First-principles data

Within DFT-LDA, rubidium yttrium chromium oxide (RbYCr2O6) [P4/mmm, tetragonal] (remark: another spin order may be lower) is found to have a magnetic moment of 4.00 μB per formula unit.
bixbyite vanadium trioxide was studied in HSE06 hybrid DFT, where its magnetic moment equals 0.00 μB/formula unit.
indium germanide (In5Ge3) [P-3m1, trigonal] was studied in r2SCAN meta-GGA, where its net magnetic moment equals 0.00 μB/formula unit.
lithium barium niobium oxide (LiBa5Nb4O15) [R-3m, rhombohedral] was studied in r2SCAN meta-GGA, where its net moment m per formula unit equals 0.99 Bohr magnetons.
Ba2MnB6O12 [R-3, rhombohedral] was studied in r²SCAN+U, where its magnetic moment equals 5.00 μB per formula unit.
Within r2SCAN meta-GGA, lithium dysprosium titanium oxide (LiDyTi2O6) [R3, rhombohedral] (remark: 4f moments left out) is found to have a magnetic moment per formula unit of 0.00 μB.
Within r2SCAN meta-GGA, the Gd-Tl compound Gd3Tl5 [Cmcm, orthorhombic] is found to have a magnetic moment per formula unit of 0.00 μB.
Ga13Sb12Se13 [P3, trigonal] was studied in r²SCAN+D4, where its total spin moment equals 0.00 μB per formula unit.